{"compound": "Pd6BePb", "space_group": "P4/mmm", "method": "r2SCAN", "unit-cell volume (8 atoms) [Å³]": 121.6}
{"compound": "Nd3MgRu2", "space_group": "P4/mmm", "method": "PBE", "unit-cell volume (Z = 1) [Å³]": 148.3, "volume per atom [Å³]": 24.72}
{"compound": "ZnIn2SnO6", "space_group": "Ibca", "method": "HSE06", "unit-cell volume [Å³]": 987.2, "number of formula units Z": 8}
{"compound": "ordered PbS0.625Se0.125Te0.25", "space_group": "P2/m", "method": "r2SCAN", "unit-cell volume (16 atoms) [Å³]": 464.0}
{"compound": "CaAu2AgAl2", "space_group": "P-3m1", "method": "PBEsol", "unit-cell volume [Å³]": 114.3, "number of formula units Z": 1}
{"compound": "Cd3ZnSe4", "space_group": "Amm2", "method": "PET-OMat-S (machine-learned potential)", "unit-cell volume [Å³]": 452.2, "number of formula units Z": 2}
{"compound": "Zr4Zn2O", "space_group": "C2/m", "method": "r2SCAN", "unit-cell volume (14 atoms) [Å³]": 245.7}
{"compound": "MgNdNi2P2", "space_group": "P-3m1", "method": "SevenNet-l3i5 (machine-learned potential)", "unit-cell volume [Å³]": 94.26, "number of atoms in the cell": 6}